Computed values

1. tetragonal SrCaCu2O4 (P4/mmm): vdW-DF-cx net magnetic moment 0.00 μB per atom
2. PbBi2O6 (P-31m): r2SCAN+rVV10 net magnetic moment 0.00 μB per atom
3. monoclinic Li3RuO4 (P2/c): PBE net magnetic moment 0.00 μB per atom
4. monoclinic Li3CuF6 (P2_1/c): r2SCAN net magnetic moment 0.20 μB per atom
5. tetragonal HgZnS2 (I-42d): r2SCAN+rVV10 net magnetic moment 0.00 μB per atom
6. orthorhombic LiCa3Ag2P3 (Amm2): r2SCAN net magnetic moment 0.00 μB per atom
7. tetragonal Ba2ZrTiS6 (I4): r2SCAN+rVV10 net magnetic moment 0.00 μB per atom
8. YbGa (Pm-3m): r2SCAN net magnetic moment 0.00 μB per atom